Calculated properties

vdW-DF-cx predicts that Sc$_{2}$TeSe$_{3}$ (space group P$\bar{4}$m2) has a unit cell volume of 129.5 Å³ and a number of atoms in the cell of 6. PBE gives AgCuS (space group Pnma) a unit cell volume of 222.9 Å³, a number of formula units Z of 4 and a volume per atom of 18.57 Å³. MACE-MPA-0+D3(BJ) (machine-learned potential) predicts that LaAuO$_{2}$ (space group P2/c) has a unit cell volume of 144.2 Å³, a number of atoms in the cell of 8 and a volume per atom of 18.03 Å³. revPBE+D3 gives K2SO4 (space group Pnma) a unit cell volume of 446.3 Å³ and a number of atoms in the cell of 28. PBEsol gives C15 HfV$_{2}$ a unit cell volume (Z = 8) of 375.9 Å³. MEAM (force field) gives SiC$_{2}$ (space group P$\bar{3}$m1) a unit cell volume of 49.77 Å³ and a number of formula units Z of 2. SevenNet-0 (machine-learned potential) predicts that Fe$_{6}$In$_{2}$SnSb (space group P$\bar{6}$m2) has a unit cell volume (10 atoms) of 167.6 Å³ and a volume per atom of 16.76 Å³. r²SCAN predicts that LaPdNiZn (space group R3m) has a unit cell volume (hexagonal axes, Z = 3) of 231.4 Å³. r²SCAN predicts that PdHf$_{8}$Ge$_{4}$Te$_{8}$ (space group R3m) has a unit cell volume (hexagonal axes) of 1666 Å³ and a number of atoms in the cell of 63. r2SCAN+rVV10 predicts that BaZnF4 (space group Cmc21) has a unit cell volume (24 atoms) of 347.5 Å³. r²SCAN predicts that Na4Ag2AsP (space group Amm2) has a unit cell volume of 353.1 Å³ and a number of atoms in the cell of 16. PBEsol gives CsKHgTe (space group P4$_{2}$22) a unit cell volume (Z = 4) of 616.0 Å³. r²SCAN gives YZrFe4 (space group F-43m) a unit cell volume (Z = 4) of 378.0 Å³ and a volume per atom of 15.75 Å³. r²SCAN predicts that LaAl2SnSi (space group Cmcm) has a unit cell volume (20 atoms) of 443.9 Å³. r2SCAN+rVV10 predicts that HgCdP$_{4}$ (space group F222) has a unit cell volume of 529.7 Å³ and a number of formula units Z of 4. r2SCAN+U+rVV10 predicts that Ba8Ti6O19(O2) (space group Pm) has a unit cell volume of 485.1 Å³, a number of formula units Z of 1 and a volume per atom of 13.86 Å³. LDA gives NbPBr (space group P-6m2) a unit cell volume of 114.0 Å³ and a number of atoms in the cell of 6. r2SCAN+D3(BJ)-ATM gives Ta$_{2}$V (space group P4/mmm) a unit cell volume (6 atoms) of 98.20 Å³. PBEsol predicts that La$_{2}$PtAuAl$_{6}$ (space group Cm) has a unit cell volume of 406.5 Å³ and a number of formula units Z of 2. r2SCAN+rVV10 predicts that K2PtI4Br2 (space group I4/mmm) has a unit cell volume (18 atoms) of 633.4 Å³. optB88-vdW predicts that YPt2Sn (space group Fm-3m) has a unit cell volume of 323.9 Å³, a number of formula units Z of 4 and a volume per atom of 20.24 Å³. HSE06 predicts that Mg$_{2}$CuInS$_{4}$ (space group I$\bar{4}$2m) has a unit cell volume (Z = 2) of 354.4 Å³. LDA predicts that HfAu$_{4}$ (space group Fmmm) has a unit cell volume (20 atoms) of 345.2 Å³. r²SCAN gives Ba$_{2}$LaAu$_{6}$ (space group P6/mmm) a unit cell volume (9 atoms) of 240.2 Å³. r²SCAN gives CaMg2P2 (space group P-3m1) a unit cell volume of 107.8 Å³ and a number of atoms in the cell of 5. PBE predicts that NbReB$_{4}$ (space group P$\bar{6}$m2) has a unit cell volume (Z = 2) of 113.3 Å³. SevenNet-0 (machine-learned potential) gives SrAgZn$_{2}$In (space group Imm2) a unit cell volume (10 atoms) of 236.1 Å³. r2SCAN+U gives CrGeSbO$_{6}$ (space group P4$_{2}$nm) a unit cell volume (Z = 2) of 185.0 Å³. CHGNet 0.3.0 (machine-learned potential) predicts that MnAl2O4 spinel (space group Fd-3m) (remark: not the ground state) has a unit cell volume of 572.2 Å³ and a number of formula units Z of 8. r²SCAN gives ThMo$_{4}$Ge$_{2}$ (space group Pnnm) a unit cell volume (14 atoms) of 254.0 Å³ and a volume per atom of 18.14 Å³. r2SCAN+rVV10 predicts that CoZr$_{6}$Cl$_{15}$ (space group Im$\bar{3}$m) has a unit cell volume of 1057 Å³, a number of formula units Z of 2 and a volume per atom of 24.02 Å³. r²SCAN gives Rb$_{2}$EuF$_{4}$ (space group I4/mmm) a unit cell volume of 315.8 Å³ and a number of formula units Z of 2.